First-principles data

When ZrTeSe (P3m1) is calculated with r2SCAN+rVV10, the elastic constant C11 is 91.9 GPa, the elastic constant C12 is 19.8 GPa, the elastic constant C13 is 9.5 GPa, the elastic constant C33 is 37.6 GPa, the elastic constant C44 is 11.9 GPa and the elastic constant C14 is -3.4 GPa. When Ba2Zn3Al5 (Ibam) is calculated with DFT-r2SCAN, the elastic constant C11 is 84.2 GPa, the elastic constant C12 is 41.0 GPa, the elastic constant C13 is 40.2 GPa, the elastic constant C22 is 93.9 GPa, the elastic constant C23 is 27.1 GPa and the elastic constant C33 is 92.6 GPa. We ran DFT-r2SCAN on orthorhombic lanthanum silver oxide LaAgO₃ (#57) and found that its elastic constant C44 is 53.9 GPa, its elastic constant C55 is 37.3 GPa and its elastic constant C66 is 50.3 GPa. When orthorhombic chromium iron boride CrFe₂B₄ (#71) is calculated with DFT-r2SCAN, the elastic constant C44 is 221 GPa, the elastic constant C55 is 186 GPa and the elastic constant C66 is 203 GPa. When monoclinic La(SeO₃)F (#11) is calculated with DFT-r2SCAN (remark: elastically unstable), the elastic constant C11 is 132 GPa, the elastic constant C12 is 10.5 GPa, the elastic constant C13 is 13.6 GPa, the elastic constant C22 is 142 GPa, the elastic constant C23 is 23.8 GPa and the elastic constant C33 is 77.0 GPa. We ran DFT-r2SCAN on hexagonal La-Zr-Zn compound LaZrZn₄ (#191) and found that its elastic constant C11 is 170 GPa, its elastic constant C12 is 45.0 GPa, its elastic constant C13 is 45.7 GPa, its elastic constant C33 is 127 GPa and its elastic constant C44 is 40.6 GPa. We ran DFT-r2SCAN on orthorhombic lanthanum niobium nitride LaNbN₂ (#62) and found that its elastic constant C11 is 405 GPa, its elastic constant C12 is 126 GPa, its elastic constant C13 is 119 GPa, its elastic constant C22 is 272 GPa, its elastic constant C23 is 127 GPa and its elastic constant C33 is 363 GPa. When hexagonal niobium zinc carbide Nb₃ZnC₂ (#194) is calculated with DFT-r2SCAN, the elastic constant C11 is 393 GPa, the elastic constant C12 is 103 GPa, the elastic constant C13 is 125 GPa, the elastic constant C33 is 278 GPa and the elastic constant C44 is 126 GPa. We ran r2SCAN+rVV10 on monoclinic Cs₂SiS₃ (#12) and found that its elastic constant C11 is 35.3 GPa, its elastic constant C12 is 7.0 GPa, its elastic constant C13 is 14.3 GPa, its elastic constant C22 is 41.6 GPa, its elastic constant C23 is 8.9 GPa and its elastic constant C33 is 41.7 GPa. When monoclinic silver bismuth fluoride Ag₃BiF₆ (#14) is calculated with DFT-r2SCAN, the elastic constant C11 is 63.4 GPa, the elastic constant C12 is 64.5 GPa, the elastic constant C13 is 37.8 GPa, the elastic constant C22 is 83.7 GPa, the elastic constant C23 is 43.2 GPa and the elastic constant C33 is 50.3 GPa. We ran DFT-r2SCAN on triclinic Au-Al-Sn compound Au₇Al₂Sn₂ (#2) and found that its elastic constant C11 is 130 GPa, its elastic constant C12 is 77.8 GPa, its elastic constant C13 is 76.4 GPa, its elastic constant C22 is 117 GPa, its elastic constant C23 is 87.6 GPa and its elastic constant C33 is 130 GPa. We ran DFT-r2SCAN on monoclinic Nb₂(PO₄)₃ (#15) and found that its elastic constant C46 is -9.3 GPa. We ran r2SCAN+U on Y2MgMnO6 (P21/c) and found that its elastic constant C11 is 305 GPa, its elastic constant C12 is 132 GPa, its elastic constant C13 is 111 GPa, its elastic constant C22 is 295 GPa, its elastic constant C23 is 118 GPa and its elastic constant C33 is 304 GPa. We ran r2SCAN+U on orthorhombic thallium vanadium fluoride Tl₂VF₆ (#71) (remark: elastically unstable) and found that its elastic constant C11 is 32.3 GPa, its elastic constant C12 is 19.6 GPa, its elastic constant C13 is 19.2 GPa, its elastic constant C22 is 32.1 GPa, its elastic constant C23 is 18.4 GPa and its elastic constant C33 is 32.4 GPa. We ran DFT-r2SCAN on orthorhombic ordered RhSn₀.₅Si₀.₅ (#59) and found that its elastic constant C11 is 234 GPa, its elastic constant C12 is 124 GPa, its elastic constant C13 is 149 GPa, its elastic constant C22 is 336 GPa, its elastic constant C23 is 86.9 GPa and its elastic constant C33 is 229 GPa. We ran DFT-r2SCAN on triclinic CuTaO₃F (#2) and found that its elastic constant C44 is 38.0 GPa, its elastic constant C55 is 39.5 GPa, its elastic constant C66 is 60.0 GPa, its elastic constant C14 is 3.4 GPa, its elastic constant C15 is 9.7 GPa and its elastic constant C16 is -32.0 GPa. We ran DFT-r2SCAN on tetragonal Sr-Ni-In compound SrNiIn₃ (#107) and found that its elastic constant C11 is 97.0 GPa, its elastic constant C12 is 20.2 GPa, its elastic constant C13 is 51.0 GPa, its elastic constant C33 is 81.6 GPa, its elastic constant C44 is 24.3 GPa and its elastic constant C66 is 25.5 GPa. We ran r2SCAN+rVV10 on tetragonal ordered In₀.₅Ga₀.₅Bi (#122) and found that its elastic constant C11 is 59.6 GPa, its elastic constant C12 is 32.6 GPa, its elastic constant C13 is 32.7 GPa, its elastic constant C33 is 58.4 GPa, its elastic constant C44 is 27.1 GPa and its elastic constant C66 is 27.1 GPa. We ran r2SCAN+rVV10 on triclinic C₁₈H₁₄Cl₄N₂O₆ (#2) and found that its elastic constant C11 is 26.7 GPa, its elastic constant C12 is 17.7 GPa, its elastic constant C13 is 23.1 GPa, its elastic constant C22 is 36.2 GPa, its elastic constant C23 is 21.0 GPa and its elastic constant C33 is 32.9 GPa. When LaScIn6 (P4/mmm) is calculated with DFT-r2SCAN, the elastic constant C11 is 94.0 GPa, the elastic constant C12 is 41.3 GPa, the elastic constant C13 is 41.5 GPa, the elastic constant C33 is 94.9 GPa, the elastic constant C44 is 30.2 GPa and the elastic constant C66 is 26.8 GPa. We ran DFT-r2SCAN on tetragonal Sr-Rh-Sn compound SrRhSn₅ (#123) and found that its elastic constant C11 is 107 GPa, its elastic constant C12 is 42.0 GPa, its elastic constant C13 is 44.4 GPa, its elastic constant C33 is 97.8 GPa, its elastic constant C44 is 29.9 GPa and its elastic constant C66 is 36.9 GPa. We ran r2SCAN+rVV10 on orthorhombic strontium tin sulfide Sr₂SnS₄ (#40) and found that its elastic constant C44 is 18.9 GPa, its elastic constant C55 is 15.9 GPa and its elastic constant C66 is 21.8 GPa. When monoclinic strontium zirconium tin oxide Sr₂ZrSnO₆ (#14) is calculated with DFT-r2SCAN, the elastic constant C46 is 0.8 GPa. When Zr6RuO (P-1) is calculated with DFT-r2SCAN, the elastic constant C44 is 70.6 GPa, the elastic constant C55 is 69.2 GPa, the elastic constant C66 is 43.4 GPa, the elastic constant C14 is 1.0 GPa, the elastic constant C15 is -9.2 GPa and the elastic constant C16 is 8.4 GPa.